Computed values

Formula & Symmetry & Method & Result \\
\hline
IrFeZr & Imma, No. 74 & r²SCAN & elastic constant C$_{11}$ 294 GPa; elastic constant C$_{12}$ 114 GPa; elastic constant C$_{13}$ 169 GPa; elastic constant C$_{22}$ 373 GPa; elastic constant C$_{23}$ 115 GPa; elastic constant C$_{33}$ 316 GPa \\
Gd6IrO12 & R-3 & r²SCAN & elastic constant C$_{15}$ 1.1 GPa \\
GaAu$_{2}$Mg$_{3}$Ca$_{2}$ & Cm, No. 8 & r²SCAN & elastic constant C$_{44}$ 45.5 GPa; elastic constant C$_{55}$ 18.8 GPa; elastic constant C$_{66}$ 27.5 GPa; elastic constant C$_{15}$ -3.7 GPa; elastic constant C$_{25}$ 2.4 GPa; elastic constant C$_{35}$ -3.6 GPa \\
Ag$_{5}$MgLa$_{4}$ & P4/mmm, No. 123 & r²SCAN & elastic constant C$_{11}$ 60.0 GPa; elastic constant C$_{12}$ 43.6 GPa; elastic constant C$_{13}$ 51.4 GPa; elastic constant C$_{33}$ 85.2 GPa; elastic constant C$_{44}$ 17.5 GPa; elastic constant C$_{66}$ 27.4 GPa \\
ErCu2Si2 & I4/mmm & r²SCAN & elastic constant C$_{11}$ 227 GPa; elastic constant C$_{12}$ 62.1 GPa; elastic constant C$_{13}$ 89.0 GPa; elastic constant C$_{33}$ 226 GPa; elastic constant C$_{44}$ 96.2 GPa; elastic constant C$_{66}$ 68.8 GPa \\
FeY$_{4}$Ge$_{8}$ & Pmm2, No. 25 & r²SCAN & elastic constant C$_{11}$ 169 GPa; elastic constant C$_{12}$ 36.4 GPa; elastic constant C$_{13}$ 58.2 GPa; elastic constant C$_{22}$ 150 GPa; elastic constant C$_{23}$ 57.7 GPa; elastic constant C$_{33}$ 99.9 GPa \\
RhSi$_{3}$P$_{3}$ & P1, No. 1 & r²SCAN & elastic constant C$_{11}$ 222 GPa; elastic constant C$_{12}$ 89.0 GPa; elastic constant C$_{13}$ 84.0 GPa; elastic constant C$_{22}$ 225 GPa; elastic constant C$_{23}$ 78.5 GPa; elastic constant C$_{33}$ 236 GPa \\
W$_{2}$NiMgO$_{8}$ & P1, No. 1 & r²SCAN+U & elastic constant C$_{45}$ -1.6 GPa; elastic constant C$_{46}$ -5.9 GPa; elastic constant C$_{56}$ -4.0 GPa \\